DFT results

[r2SCAN+U shifted to the HSE06 gap] As2 Fe1 O8 Y1 in I-4m2, tetragonal: refractive index perpendicular to the c axis at 589 nm = 1.96, n (E ∥ c, λ = 589 nm) = 2.12
[DFT-r2SCAN] Hf3Mo2Zn in Cmmm: Hf 5d partial density of states at the Fermi level per eV per Hf atom = 0.67, Mo 4d partial density of states at the Fermi level per eV per Mo atom = 1.02, Zn 3d partial density of states at the Fermi level per eV per Zn atom = 0.021